DFT results

Compound & Symmetry & Case & Functional & Result \\
\hline
TiCu3Au2 & I4/mmm & - & PET-OMat, harmonic, on a structure that the potential relaxed and DFT didn't & ω$_{upper}$/ω$_{lower}$ of the lowest phonon gap (MLIP, 1 if none) 1; zero-point energy from a machine-learned potential 26.2 meV per atom; vibrational entropy at 298 K from a machine-learning potential 230.4 J/(mol K) \\
Sr$_{3}$NiO$_{4}$ & #71 & - & PET-MAD, harmonic, on a structure that the potential relaxed and DFT didn't & ω$_{upper}$/ω$_{lower}$ of the lowest phonon gap (MLIP, 1 if none) 1; zero-point energy from a machine-learned potential 50.5 meV per atom; vibrational entropy at 298 K from a machine-learning potential 193.6 J/(mol K) \\
Ga$_{5}$RuO$_{4}$ & #12 & - & PET-MAD, harmonic, on a structure that the potential relaxed and DFT didn't & ω$_{upper}$/ω$_{lower}$ of the lowest phonon gap (MLIP, 1 if none) 1; zero-point energy from a machine-learned potential 57.7 meV per atom; vibrational entropy at 298 K from a machine-learning potential 225 J/(mol K) \\
SrAgNbO4 & C2/c & - & PET-MAD, harmonic, on a structure that the potential relaxed and DFT didn't & ω$_{upper}$/ω$_{lower}$ of the lowest phonon gap (MLIP, 1 if none) 1.13; zero-point energy from a machine-learned potential 56.4 meV per atom; vibrational entropy at 298 K from a machine-learning potential 179.9 J/(mol K) \\
V6CoGa & Pm-3 & - & a learned potential, harmonic, on a structure that the potential relaxed and DFT didn't & ω$_{upper}$/ω$_{lower}$ of the lowest phonon gap (MLIP, 1 if none) 1; zero-point energy from a machine-learned potential 39.1 meV per atom; vibrational entropy at 298 K from a machine-learning potential 213.6 J/(mol K) \\
Ba$_{3}$LaFeTi$_{3}$O$_{12}$ & #160 & - & a learned potential, harmonic, on a structure that the potential relaxed and DFT didn't & ω$_{upper}$/ω$_{lower}$ of the lowest phonon gap (MLIP, 1 if none) 1; zero-point energy from a machine-learned potential 59.1 meV per atom; vibrational entropy at 298 K from a machine-learning potential 432 J/(mol K) \\
Na$_{3}$Li$_{2}$Cu$_{3}$Ti$_{4}$O$_{12}$ & #189 & - & a learned potential, harmonic, on a structure that the potential relaxed and DFT didn't & ω$_{upper}$/ω$_{lower}$ of the lowest phonon gap (MLIP, 1 if none) 1; zero-point energy from a machine-learned potential 65.7 meV per atom; vibrational entropy at 298 K from a machine-learning potential 463 J/(mol K) \\
WC-type molybdenum mononitride (MoN) & - & - & a learned potential, harmonic, on a structure that the potential relaxed and DFT didn't & ω$_{upper}$/ω$_{lower}$ of the lowest phonon gap (MLIP, 1 if none) 1; zero-point energy from a machine-learned potential 63.2 meV per atom; vibrational entropy at 298 K from a machine-learning potential 36.6 J/(mol K) \\
CuCo$_{2}$Se$_{3}$ & #12 & - & PET-OMat, harmonic, on a structure that the potential relaxed and DFT didn't & ω$_{upper}$/ω$_{lower}$ of the lowest phonon gap (MLIP, 1 if none) 1; zero-point energy from a machine-learned potential 28.8 meV per atom; vibrational entropy at 298 K from a machine-learning potential 208.8 J/(mol K) \\
RuVO$_{5}$ & #13 & - & a learned potential, harmonic, on a structure that the potential relaxed and DFT didn't & ω$_{upper}$/ω$_{lower}$ of the lowest phonon gap (MLIP, 1 if none) 1.01; zero-point energy from a machine-learned potential 77.2 meV per atom; vibrational entropy at 298 K from a machine-learning potential 106.4 J/(mol K) \\
Bi2CuInO6 & P-1 & - & PET-MAD, harmonic, on a structure that the potential relaxed and DFT didn't & ω$_{upper}$/ω$_{lower}$ of the lowest phonon gap (MLIP, 1 if none) 1; zero-point energy from a machine-learned potential 52.9 meV per atom; vibrational entropy at 298 K from a machine-learning potential 254 J/(mol K) \\
La3CuO5 & P21/m & - & PET-MAD, harmonic, on a structure that the potential relaxed and DFT didn't & ω$_{upper}$/ω$_{lower}$ of the lowest phonon gap (MLIP, 1 if none) 1.08; zero-point energy from a machine-learned potential 48.1 meV per atom; vibrational entropy at 298 K from a machine-learning potential 240.3 J/(mol K) \\
Nd$_{2}$Pd$_{3}$Sb$_{4}$ & #129 & - & PET-OMat, harmonic, on a structure that the potential relaxed and DFT didn't & ω$_{upper}$/ω$_{lower}$ of the lowest phonon gap (MLIP, 1 if none) 1.16; zero-point energy from a machine-learned potential 19.0 meV per atom; vibrational entropy at 298 K from a machine-learning potential 410.4 J/(mol K) \\
diyttrium carbide (Y$_{2}$C) & #166 & element: C & a learned potential, harmonic, on a structure that the potential relaxed and DFT didn't & ω$_{upper}$/ω$_{lower}$ of the lowest phonon gap (MLIP, 1 if none) 1.31; zero-point energy from a machine-learned potential 43.3 meV per atom; vibrational entropy at 298 K from a machine-learning potential 82.5 J/(mol K); centroid of the C partial VDOS from a machine-learned force field (MLFF) 395 1/cm; √⟨u²⟩ per Cartesian direction for C at T = 298 K (machine-learned force field) 0.087 Å \\
ThNbC$_{2}$ & #166 & - & PET-MAD, harmonic, on a structure that the potential relaxed and DFT didn't & ω$_{upper}$/ω$_{lower}$ of the lowest phonon gap (MLIP, 1 if none) 1.5; zero-point energy from a machine-learned potential 55.7 meV per atom; vibrational entropy at 298 K from a machine-learning potential 94.8 J/(mol K) \\
Mg$_{3}$Au$_{2}$Al$_{5}$ & #15 & - & PET-MAD, harmonic, on a structure that the potential relaxed and DFT didn't & ω$_{upper}$/ω$_{lower}$ of the lowest phonon gap (MLIP, 1 if none) 1; zero-point energy from a machine-learned potential 39.2 meV per atom; vibrational entropy at 298 K from a machine-learning potential 293 J/(mol K) \\
BaPr$_{3}$Cu$_{4}$ & #47 & element: Ba & a learned potential, harmonic, on a structure that the potential relaxed and DFT didn't & ω$_{upper}$/ω$_{lower}$ of the lowest phonon gap (MLIP, 1 if none) 1.07; zero-point energy from a machine-learned potential 19.2 meV per atom; vibrational entropy at 298 K from a machine-learning potential 365.6 J/(mol K); centroid of the Ba partial VDOS from a machine-learned force field (MLFF) 58 1/cm; √⟨u²⟩ per Cartesian direction for Ba at T = 298 K (machine-learned force field) 0.159 Å \\
GdIn$_{2}$O$_{4}$ & #8 & - & PET-OMat, harmonic, on a structure that the potential relaxed and DFT didn't & ω$_{upper}$/ω$_{lower}$ of the lowest phonon gap (MLIP, 1 if none) 1; zero-point energy from a machine-learned potential 50.5 meV per atom; vibrational entropy at 298 K from a machine-learning potential 177.8 J/(mol K) \\
HgCd2Se2S & Cmc21 & - & a learned potential, harmonic, on a structure that the potential relaxed and DFT didn't & ω$_{upper}$/ω$_{lower}$ of the lowest phonon gap (MLIP, 1 if none) 1.32; zero-point energy from a machine-learned potential 25.8 meV per atom; vibrational entropy at 298 K from a machine-learning potential 253.2 J/(mol K) \\
PtIn2Se5 & I-4m2 & - & PET-MAD, harmonic, on a structure that the potential relaxed and DFT didn't & ω$_{upper}$/ω$_{lower}$ of the lowest phonon gap (MLIP, 1 if none) 1; zero-point energy from a machine-learned potential 25.9 meV per atom; vibrational entropy at 298 K from a machine-learning potential 308.0 J/(mol K) \\
PtSi$_{3}$ & #164 & - & PET-MAD, harmonic, on a structure that the potential relaxed and DFT didn't & ω$_{upper}$/ω$_{lower}$ of the lowest phonon gap (MLIP, 1 if none) 1; zero-point energy from a machine-learned potential 47.9 meV per atom; vibrational entropy at 298 K from a machine-learning potential 103.6 J/(mol K) \\
KMnAsO$_{4}$ & #148 & - & a learned potential, harmonic, on a structure that the potential relaxed and DFT didn't & ω$_{upper}$/ω$_{lower}$ of the lowest phonon gap (MLIP, 1 if none) 1.05; zero-point energy from a machine-learned potential 65.5 meV per atom; vibrational entropy at 298 K from a machine-learning potential 155.4 J/(mol K) \\
Sr$_{7}$Mg$_{5}$Cd$_{12}$SbAs$_{15}$ & #156 & element: Mg & a learned potential, harmonic, on a structure that the potential relaxed and DFT didn't & ω$_{upper}$/ω$_{lower}$ of the lowest phonon gap (MLIP, 1 if none) 1.05; zero-point energy from a machine-learned potential 24.8 meV per atom; vibrational entropy at 298 K from a machine-learning potential 1572 J/(mol K); centroid of the Mg partial VDOS from a machine-learned force field (MLFF) 195 1/cm; √⟨u²⟩ per Cartesian direction for Mg at T = 298 K (machine-learned force field) 0.149 Å \\
Sr$_{3}$Y$_{2}$Si$_{3}$ & #7 & - & a learned potential, harmonic, on a structure that the potential relaxed and DFT didn't & ω$_{upper}$/ω$_{lower}$ of the lowest phonon gap (MLIP, 1 if none) 1.07; zero-point energy from a machine-learned potential 28.3 meV per atom; vibrational entropy at 298 K from a machine-learning potential 289.6 J/(mol K) \\
Na$_{3}$Li$_{3}$Fe$_{3}$P$_{4}$O$_{16}$ & #199 & - & a learned potential, harmonic, on a structure that the potential relaxed and DFT didn't & ω$_{upper}$/ω$_{lower}$ of the lowest phonon gap (MLIP, 1 if none) 1.08; zero-point energy from a machine-learned potential 81.7 meV per atom; vibrational entropy at 298 K from a machine-learning potential 554 J/(mol K) \\
Y$_{2}$ZnGeO$_{6}$ & #29 & - & PET-MAD, harmonic, on a structure that the potential relaxed and DFT didn't & ω$_{upper}$/ω$_{lower}$ of the lowest phonon gap (MLIP, 1 if none) 1; zero-point energy from a machine-learned potential 64.5 meV per atom; vibrational entropy at 298 K from a machine-learning potential 195 J/(mol K) \\
CrTiSbO$_{6}$ & #149 & - & a learned potential, harmonic, on a structure that the potential relaxed and DFT didn't & ω$_{upper}$/ω$_{lower}$ of the lowest phonon gap (MLIP, 1 if none) 1; zero-point energy from a machine-learned potential 79.6 meV per atom; vibrational entropy at 298 K from a machine-learning potential 126.9 J/(mol K) \\
BaSn$_{2}$O$_{5}$ & #55 & - & PET-MAD, harmonic, on a structure that the potential relaxed and DFT didn't & ω$_{upper}$/ω$_{lower}$ of the lowest phonon gap (MLIP, 1 if none) 1; zero-point energy from a machine-learned potential 61.5 meV per atom; vibrational entropy at 298 K from a machine-learning potential 170.4 J/(mol K) \\
LaMgNi2Ge2 & P-3m1 & - & a learned potential, harmonic, on a structure that the potential relaxed and DFT didn't & ω$_{upper}$/ω$_{lower}$ of the lowest phonon gap (MLIP, 1 if none) 1.15; zero-point energy from a machine-learned potential 30.9 meV per atom; vibrational entropy at 298 K from a machine-learning potential 203.4 J/(mol K) \\
Na$_{8}$GdGa$_{6}$Ge$_{5}$O$_{24}$(CH$_{4}$)(BH$_{4}$) & #3 & - & a learned potential, harmonic, on a structure that the potential relaxed and DFT didn't & ω$_{upper}$/ω$_{lower}$ of the lowest phonon gap (MLIP, 1 if none) 1.12; zero-point energy from a machine-learned potential 97.5 meV per atom; vibrational entropy at 298 K from a machine-learning potential 1118 J/(mol K) \\
Hf$_{2}$Te$_{5}$ & #11 & - & PET-MAD, harmonic, on a structure that the potential relaxed and DFT didn't & ω$_{upper}$/ω$_{lower}$ of the lowest phonon gap (MLIP, 1 if none) 1.19; zero-point energy from a machine-learned potential 18.9 meV per atom; vibrational entropy at 298 K from a machine-learning potential 322.0 J/(mol K) \\
LaMg$_{2}$AsS$_{5}$ & #2 & - & PET-MAD, harmonic, on a structure that the potential relaxed and DFT didn't & ω$_{upper}$/ω$_{lower}$ of the lowest phonon gap (MLIP, 1 if none) 1; zero-point energy from a machine-learned potential 36.2 meV per atom; vibrational entropy at 298 K from a machine-learning potential 274.5 J/(mol K) \\